Simulation summary

Formula & Symmetry & Theory & Remark & Bulk over shear modulus & Longitudinal sound speed [km/s] & Transverse sound speed [km/s] & Mean sound speed [km/s] & Debye temperature [K] & Minimum lattice thermal conductivity [W/(m K)] \\
\hline
Ga4Au3PdSr2 & P-4m2, #115 & r2SCAN & metallic, and in good metals electrons carry most of the heat & 3.44 & 3.47 & 1.59 & 1.79 & 193 & 0.49 \\
CaGa2Al & Pnma & r2SCAN & metallic, and in good metals electrons carry most of the heat & 1.44 & 5.30 & 3.18 & 3.52 & 379 & 0.85 \\
CuPd6Ta & P4/mmm, #123 & r2SCAN & metallic, and in good metals electrons carry most of the heat & 2.82 & 4.83 & 2.37 & 2.66 & 323 & 0.89 \\
C35H24N2O14Rh2 & P-1 & r2SCAN+rVV10 & - & 2.19 & 3.46 & 1.84 & 2.06 & 276 & 0.81 \\
Ga2TiSc & P4/mmm, #123 & r2SCAN & metallic, and in good metals electrons carry most of the heat & 1.69 & 5.65 & 3.25 & 3.61 & 419 & 1.0 \\
VBaF7 & P21/m, #11 & r2SCAN & - & 1.98 & 4.10 & 2.26 & 2.51 & 314 & 0.84 \\
ScYLa2Sb4 & P2/m, #10 & r2SCAN+rVV10 & metallic, and in good metals electrons carry most of the heat & 1.74 & 4.27 & 2.43 & 2.70 & 256 & 0.52 \\
AgYSrTe3 & Cmcm, #63 & r2SCAN+rVV10 & - & 3.06 & 3.15 & 1.50 & 1.69 & 161 & 0.35 \\